Simulation summary

Calculations on a substitutional chlorine impurity at the oxygen site (Cl$_{O}$) in ordered Sr$_{0.25}$Ca$_{0.75}$O (Pm$\bar{3}$m) (1b (0.5, 0.5, 0.5)) with HSE06 yield a trap level E$_{t}$ − E$_{v}$ (+/0) of 5.00 eV and a donor ionization energy (+/0) of 0.03 eV. Calculations on a defect pair of a vacancy on the oxygen sublattice and a substitutional magnesium impurity at the hafnium site (V$_{O}$–Mg$_{Hf}$) in ordered Hf$_{0.5}$Zr$_{0.5}$O$_{2}$ (Pc) (ordered alloy structure) with r²SCAN (remark: the host may rearrange around Mg_Hf–v_O(+2); a lower state of Mg_Hf–v_O(+2) may be missing) yield a trap level E$_{t}$ − E$_{v}$ (2+/0) of 0.17 eV.